Calculated properties

tetragonal GaRu5Hf2B2 (space group P4/mbm, #127)
functional: r²SCAN
small-sphere absorption in water over the 400–700 nm range: 8.9 μm²/μm³
small-sphere absorption in water over the 700–1350 nm range: 6.5 μm²/μm³